DFT results

Si2GeC (P3m1) was studied in DFT (PBE), where its volume of the conventional unit cell (4 atoms) equals 61.82 Å³ and its volume per atom equals 15.46 Å³.

Li4Co5O10 (R-3m) was studied in r2SCAN+U, where its volume of the conventional unit cell (hexagonal axes, 114 atoms) equals 950.8 Å³.

ordered SnS1.25Se0.75 (Cm) was studied in DFT (PBEsol), where its volume of the conventional unit cell equals 584.9 Å³ and its number of atoms in the cell equals 24.

Within DFT (r2SCAN), AlMo5 (Cmmm) is found to have a volume of the conventional unit cell (Z = 2) of 185.5 Å³.